compound	space group	system	method	remark	result
non-crystalline O<sub>0.6</sub>La<sub>0.4</sub>	-	Tl substitutional on La	DFT-HSE06	this method failed its lab check; a learned potential made the glass	standard deviation over sites of the transition level above valence band (+1/0) 0.18 eV; standard deviation over sites of the transition level above valence band (0/-1) 0.23 eV; standard deviation over sites of the transition level above valence band (-1/-2) 0.27 eV; standard deviation over sites of the transition level above valence band (0/-2) 0.25 eV
NbGe2	P3212	Pt substituting for Ge, 1 in 18	DFT-r2SCAN	-	substitution energy 0.14 eV
aluminum selenide (Al<sub>2</sub>Se<sub>5</sub>)	I4/m	uniaxial strain ∥ [100]: +1%	PET-MAD-S 1.6 (machine-learned potential)	-	energy relative to the unstrained cell 0.346 meV/atom; uniaxial stress, positive in tension 0.456 GPa
Sr-Cu-Au-Al compound Sr<sub>2</sub>CuAuAl<sub>4</sub>	Amm2	-	DFT-r2SCAN	-	states at Fermi level with spin-orbit coupling 0.40 per eV per atom